Calculated properties

r2SCAN+rVV10 with HSE06 band edges run on Al₂Te₅ [C2/m], O dopant on a Te site, 4i site, fractional coordinates 0.18, 0, 0.61, growth regime where this defect forms most readily finished: defect formation energy of the +2 charge state for E_F at the valence band edge = 2.10 eV, defect formation energy of the +1 charge state for E_F at the valence band edge = 1.73 eV, defect formation energy of the 0 charge state for E_F at the valence band edge = 1.57 eV
r2SCAN+rVV10 run on TaCo₄Al₃ [I4/mmm] finished: mean density of states in a window of roughly ±0.2 eV centred on E_F = 0.269 states/eV per atom, spin polarisation of the electronic states near the Fermi level = 47.38 %, maximum spin magnetic moment on a single atom = 0.746 Bohr magnetons
r2SCAN run on La₈CuAl₂ [C2/m] finished: elastic constant C11 = 48.9 GPa, elastic constant C12 = 29.8 GPa, elastic constant C13 = 22.3 GPa, elastic constant C22 = 65.3 GPa, elastic constant C23 = 33.1 GPa, elastic constant C33 = 57.3 GPa
r2SCAN+U and HSE06 run on Sr2YNi2AlO7 [Ima2] finished: total (electronic + ionic) dielectric constant = 13.9
r2SCAN + spin-orbit coupling run on Sc₁₂Co₆Ru [Im3̄] finished: orbital magnetic moment of scandium with spins along the a axis = -0.003 Bohr magnetons, orbital magnetic moment of cobalt with spins along the a axis = 0.036 Bohr magnetons, orbital magnetic moment of ruthenium with spins along the a axis = 0.011 Bohr magnetons
r2SCAN run on TiV₂C₂ (103) surface [Immm], V termination above TiC₂ finished: average surface stress (f_xx + f_yy)/2 (positive in tension) = 3.1 N/m
r2SCAN run on Sc₂Au₂Zn₃ [C2/m] (remark: metallic, and in good metals electrons carry most of the heat) finished: Pugh's ratio B/G = 2.56, longitudinal elastic wave velocity (v_l) = 4.22 km s⁻¹, transverse speed of sound = 2.14 km s⁻¹, Debye sound velocity v_D = 2.40 km s⁻¹, θ_D = 275 K, minimum phonon thermal conductivity = 0.70 W/mK
r2SCAN+U run on Ba3MnSn2O9 [P-3m1] finished: elastic constant C11 = 305 GPa, elastic constant C12 = 90.0 GPa, elastic constant C13 = 84.5 GPa, elastic constant C33 = 311 GPa, elastic constant C44 = 103 GPa, elastic constant C14 = 6.5 GPa
r2SCAN run on B2 LuAu finished: interband part of Im ε(ω) at a photon energy of 0.5 eV = 34, interband part of Im ε(ω) at a photon energy of 0.75 eV = 46, interband part of Im ε(ω) at a photon energy of 1 eV = 35, interband part of Im ε(ω) at a photon energy of 1.25 eV = 13, interband part of Im ε(ω) at a photon energy of 1.5 eV = 6.6, interband part of Im ε(ω) at a photon energy of 2 eV = 4.3
r2SCAN+rVV10 run on Zn2AuSbO6 [P42/mmc] finished: mass density = 7.14 g/cm^3, E_hull (compound itself excluded from the hull) = 115 meV/atom, cohesive energy per atom = 3.91 eV/atom
r2SCAN+U+rVV10 shifted to the HSE06 gap run on CsNaFe₂I₈ [P3̄] finished: ordinary refractive index at 589 nm = 2.38, refractive index at 589 nm for light polarized along c = 2.37
r2SCAN run on RhW electrode on amorphous HfO₂ (remark: a learned potential made the glass; this method failed a lab check: effective work function on HfO₂) finished: effective gate work function φ_m,eff = 4.216 eV
SOGGA run on Mg4La6GaSn [Cmmm], 1 + 1 superlattice finished: mean density of states in a window of roughly ±0.4 eV centred on E_F = 0.871 states/eV per atom
r2SCAN+rVV10 run on NpO₂(SeO₃) [P2₁/m] finished: mass density = 6.43 g/cm^3
r2SCAN run on Ba₄LaTa₁₀O₃₀ [Imm2] finished: Fermi-level density of states = 0.10 per eV per atom
r2SCAN run on arsenopyrite-type rhodium diphosphide, T = 300 K finished: lattice heat conductivity = 44 W/mK, lattice thermal conductivity without isotope scattering = 44 W/mK, lattice thermal conductivity at a grain size of 100 nm = 18 W/mK, phononic thermal diffusivity = 19 mm²/s, volumetric heat capacity at constant volume = 2.28 MJ/(m³ K), heat-capacity-weighted anharmonic linewidth-to-frequency ratio in percent = 0.26